At the vdW-DF level, In₆AlN₃As₄ [R3m] shows a DOS near E_F (about ±0.4 eV) of 0.327 states/eV per atom.

At the HSE06+SOC level, In0.25Ga0.75N/In0.375Al0.1875Ga0.4375N on ZnO(0001) (remark: this method failed a lab check: barrier for holes) shows a barrier height for holes going from In₀.₂₅Ga₀.₇₅N to In₀.₃₇₅Al₀.₁₈₇₅Ga₀.₄₃₇₅N of 0.0231 eV.

According to r2SCAN, cadmium cyanamide [R3̄m] (remark: without LO-TO splitting) has a highest-frequency Γ mode without LO–TO splitting of 2045 1/cm.

According to PET-OMat-S (machine-learned potential), Ti3Ir [Immm] has a K_0 of 151 GPa.

At the HSE06+SOC level, mobile electrons in ordered GeSe₁.₅S₀.₅ [Cm] shows a maximum PF/τ at 300 K of 2.9 ×10¹⁰ W/(m K² s), a maximum PF/τ at 600 K of 11 ×10¹⁰ W/(m K² s) and a maximum PF/τ at 900 K of 22 ×10¹⁰ W/(m K² s).

According to r2SCAN, Ni₅SnSb [P4/mmm] has a hyperbolic window width of 0.00 eV and an average interband ε₂ between 800 and 2500 nm of 53.

At the r2SCAN+rVV10 level, ordered Hg₀.₁₂₅Cd₀.₈₇₅Te(100) [F4̄3m] (outermost layer a half-occupied layer of Cd, subsurface 4 Te, from the bulk band edges) shows a valence band maximum below the vacuum level of 5.25 eV.

According to r2SCAN with HSE06 band edges, V(Mg) in MgZrN₂ [R3̄m] (remark: further charges may be stable) has a (−2/+4) defect level above the top of the valence band of 0.54 eV and a (−2/+4) defect level below the bottom of the conduction band of 1.50 eV.

According to r2SCAN, Nb₂CoAs [P2₁/m] has a stiffness matrix element C11 of 360 GPa, a stiffness matrix element C12 of 125 GPa, a stiffness matrix element C13 of 126 GPa, a stiffness matrix element C22 of 310 GPa, a stiffness matrix element C23 of 143 GPa and a stiffness matrix element C33 of 277 GPa.

At the r2SCAN level, Mn₂RhSe₄ [Cm] shows a cell volume per atom of 20.1 Å³/atom.

According to r2SCAN with HSE06 band edges, O vacancy in Ba7SrTi8O24 [I4mm] (site 8d at 0.25 0 0.87, in the growth that favours it most) (remark: further charges may be stable; By its imaginary polar vibration the perfect crystal would distort at 0 K, and these numbers are for the undistorted form) has a ΔH_f (E_F = E_VBM + E_g/2) of -2.80 eV.

According to r2SCAN, NpFe4Al8 [I4/mmm] has an imaginary part of the dielectric constant due to interband transitions at 0.5 eV of 51, an imaginary part of the dielectric constant due to interband transitions at 0.75 eV of 45, an imaginary part of the dielectric constant due to interband transitions at 1 eV of 35, an imaginary part of the dielectric constant due to interband transitions at 1.25 eV of 33, an imaginary part of the dielectric constant due to interband transitions at 1.5 eV of 31 and an imaginary part of the dielectric constant due to interband transitions at 2 eV of 24.